First-principles data

1. Ta3Al [Cmcm]: r2SCAN resistivity times mean free path along worst axis 27.3 ×10⁻¹⁶ Ω m²
2. HoNiSb2 [P4/nmm]: r2SCAN resistivity times mean free path along worst axis 35.3 ×10⁻¹⁶ Ω m²
3. MnCoIr<sub>6</sub> [P4/mmm, no. 123]: r2SCAN resistivity times mean free path along worst axis 9.50 ×10⁻¹⁶ Ω m², spin polarisation of current -13 %
4. Mg<sub>16</sub>WAl<sub>12</sub> [R3m, no. 160]: r2SCAN resistivity times mean free path along worst axis 32.4 ×10⁻¹⁶ Ω m²
5. Pd<sub>4</sub>Pt<sub>3</sub>Ag<sub>2</sub> [C2/m, no. 12]: r2SCAN resistivity times mean free path along worst axis 14.4 ×10⁻¹⁶ Ω m², spin polarisation of current 7 %
6. Pd5Pt [Cmmm]: r2SCAN resistivity times mean free path along worst axis 6.38 ×10⁻¹⁶ Ω m², spin polarisation of current -3 %
7. Y<sub>5</sub>Pt<sub>2</sub>Au [I4/mcm, no. 140]: r2SCAN resistivity times mean free path along worst axis 27.3 ×10⁻¹⁶ Ω m², spin polarisation of current -1 %
8. ScCo2B6 [Immm]: r2SCAN resistivity times mean free path along worst axis 42.2 ×10⁻¹⁶ Ω m²
9. Ta<sub>2</sub>VMn<sub>3</sub> [P4/mmm, no. 123]: r2SCAN resistivity times mean free path along worst axis 18.5 ×10⁻¹⁶ Ω m²
10. MgIn<sub>2</sub> [Cmcm, no. 63]: r2SCAN resistivity times mean free path along worst axis 11.9 ×10⁻¹⁶ Ω m²
11. Y2Cu3Ga4Al [P-4m2]: r2SCAN resistivity times mean free path along worst axis 18.5 ×10⁻¹⁶ Ω m²
12. Mg<sub>2</sub>IrIn<sub>3</sub> [P6<sub>3</sub>/mmc, no. 194]: r2SCAN resistivity times mean free path along worst axis 15.6 ×10⁻¹⁶ Ω m²
13. La<sub>2</sub>PdZn<sub>3</sub>Ga<sub>4</sub> [P-4m2, no. 115]: r2SCAN resistivity times mean free path along worst axis 19.7 ×10⁻¹⁶ Ω m²
14. Ba5RhAu [C2/c]: r2SCAN resistivity times mean free path along worst axis 91.8 ×10⁻¹⁶ Ω m²
15. NiPt<sub>5</sub>Se<sub>12</sub> [C2/m, no. 12]: r²SCAN+rVV10 resistivity times mean free path along worst axis 289 ×10⁻¹⁶ Ω m²
16. Ca<sub>2</sub>Au<sub>5</sub>Si<sub>2</sub> [P4/mmm, no. 123]: r2SCAN resistivity times mean free path along worst axis 17.4 ×10⁻¹⁶ Ω m²
17. ZrAg4Zn5 [P4/mmm]: r2SCAN resistivity times mean free path along worst axis 16.0 ×10⁻¹⁶ Ω m²
18. La<sub>2</sub>CoAu [R-3m, no. 166]: r2SCAN resistivity times mean free path along worst axis 29.0 ×10⁻¹⁶ Ω m²
19. Co2Pd9Cu [P4/mmm]: r2SCAN resistivity times mean free path along worst axis 11.0 ×10⁻¹⁶ Ω m², spin polarisation of current 30 %
20. W<sub>5</sub>N<sub>6</sub> [P6<sub>3</sub>/mcm, no. 193]: r2SCAN resistivity times mean free path along worst axis 84.0 ×10⁻¹⁶ Ω m²
21. ScNi2Ge [P63/mmc]: r2SCAN resistivity times mean free path along worst axis 22.9 ×10⁻¹⁶ Ω m²
22. CrPd<sub>3</sub>Au<sub>4</sub> [Immm, no. 71]: r2SCAN resistivity times mean free path along worst axis 18.4 ×10⁻¹⁶ Ω m²
23. BaMg<sub>6</sub>Ag<sub>2</sub> [P4/mmm, no. 123]: r2SCAN resistivity times mean free path along worst axis 21.0 ×10⁻¹⁶ Ω m²
24. Mg<sub>7</sub>Zn<sub>5</sub> [C2/m, no. 12]: r2SCAN resistivity times mean free path along worst axis 15.5 ×10⁻¹⁶ Ω m²